Calculated properties

According to r²SCAN, Γ-Fe<sub>4</sub>Zn<sub>9</sub> has a ρ<sub>calc</sub> of 7.70 g/cm3, a decomposition energy ΔE<sub>d</sub> (compound minus competing phases) of -8 meV atom⁻¹, a cohesive energy per atom of 2.48 eV atom⁻¹ and a density of states at the Fermi energy of 0.31 per eV per atom.

At the rev-vdW-DF2 level, Nb<sub>2</sub>O<sub>2</sub>BrF<sub>5</sub> [P-1] shows a ρ<sub>calc</sub> of 3.60 g/cm3 and a decomposition energy ΔE<sub>d</sub> (compound minus competing phases) of 23 meV atom⁻¹.